Within DFT (r2SCAN), K on AlP(110) is found to have an interface energy of 0.38 J/m².
Within DFT (r2SCAN), La3In on ZnTe(110) is found to have an interface energy of -1.92 J/m².